DFT results

1. Nb14WFe [P4/mmm]: DFT-r2SCAN worst-axis resistivity scaling figure of merit ρ0 × λ 6.37 ×10⁻¹⁶ Ω m², spin polarisation of the current -12 %